First-principles data

* TlHSeO3 [P-1]: DFT (r2SCAN) mean atoms-in-molecules (AIM) charge on Tl 0.83 e, mean atoms-in-molecules (AIM) charge on H 0.64 e, mean atoms-in-molecules (AIM) charge on Se 2.00 e, mean atoms-in-molecules (AIM) charge on O -1.15 e
* AgPd3Ti8 [#123]: DFT (r2SCAN) mean atoms-in-molecules (AIM) charge on Pd -1.47 e, mean atoms-in-molecules (AIM) charge on Ag -1.08 e
* La4CuAu [Pnma]: DFT (r2SCAN) mean atoms-in-molecules (AIM) charge on La 0.80 e, mean atoms-in-molecules (AIM) charge on Cu -1.47 e, mean atoms-in-molecules (AIM) charge on Au -1.73 e
* Hg2ZnSe3 [Cc]: r²SCAN+rVV10 mean atoms-in-molecules (AIM) charge on Hg 0.43 e, mean atoms-in-molecules (AIM) charge on Zn 0.82 e, mean atoms-in-molecules (AIM) charge on Se -0.56 e
* Au6AgV [#123]: DFT (r2SCAN) mean atoms-in-molecules (AIM) charge on V 1.24 e, mean atoms-in-molecules (AIM) charge on Ag 0.27 e, mean atoms-in-molecules (AIM) charge on Au -0.25 e
* AlGa2Y2 [#127]: DFT (r2SCAN) mean atoms-in-molecules (AIM) charge on Y 1.54 e, mean atoms-in-molecules (AIM) charge on Ga -1.56 e, mean atoms-in-molecules (AIM) charge on Al 0.05 e
* Sr2PtGa3 [P63/mmc]: DFT (r2SCAN) mean atoms-in-molecules (AIM) charge on Sr 1.28 e, mean atoms-in-molecules (AIM) charge on Pt -1.51 e, mean atoms-in-molecules (AIM) charge on Ga -0.35 e
* Ga3Ba3Si [#44]: DFT (r2SCAN) mean atoms-in-molecules (AIM) charge on Ba 1.15 e, mean atoms-in-molecules (AIM) charge on Ga -0.83 e, mean atoms-in-molecules (AIM) charge on Si -0.96 e